Calculated properties

Formula	Symmetry	Theory	Result
intermetallic Y5Co2Au	I4/mcm	r2SCAN meta-GGA	unit cell volume (Z = 4) 763.5 Å³
TiSi4C5	R3m	GFN1-xTB (tight binding)	unit cell volume (hexagonal axes) 339.1 Å³; number of formula units Z 3
stibioclaudetite (SbAsO3)	-	r2SCAN+rVV10	unit cell volume 317.2 Å³; number of formula units Z 4; volume per atom 15.86 Å³
NbTi3C2Si2	Pmm2	GGA-PBEsol	unit cell volume (Z = 1) 107.9 Å³
TaGe2	P6222	HSE12s	unit cell volume 143.2 Å³; number of atoms in the cell 9
intermetallic CdAg6Al	P-6m2	MACE-MPA-0 (machine-learned potential)	unit cell volume 143.7 Å³; number of atoms in the cell 8
nickelphosphide (Ni3P)	-	HSEsol	unit cell volume (Z = 8) 335.0 Å³
In2Ga3BN6	Pmm2	r2SCAN meta-GGA	unit cell volume 139.0 Å³; number of formula units Z 1
intermetallic Rh3SnBi2	Cmcm	r2SCAN meta-GGA	unit cell volume 488.9 Å³; number of formula units Z 4
Sn7GeAs8Se8	P2	rVV10	unit cell volume 714.5 Å³; number of formula units Z 1
V5Zn	Cmmm	r2SCAN+SOC	unit cell volume (Z = 2) 159.8 Å³; volume per atom 13.31 Å³
intermetallic Hf2Ti3Co2Pd13	P4/mmm	r2SCAN meta-GGA	unit cell volume 295.4 Å³; number of formula units Z 1
Cd2ZnSe3 (cadmium zinc selenide)	P3m1	GGA-PBEsol	unit cell volume 156.8 Å³; number of formula units Z 1
FeNi8Cu6	P-3m1	r2SCAN meta-GGA	unit cell volume (15 atoms) 164.4 Å³
HfZn	Cmcm	GGA-PBEsol	unit cell volume 141.8 Å³; number of atoms in the cell 8
Sc2Ir5SiB2	P4/mbm	r2SCAN meta-GGA	unit cell volume 262.4 Å³; number of formula units Z 2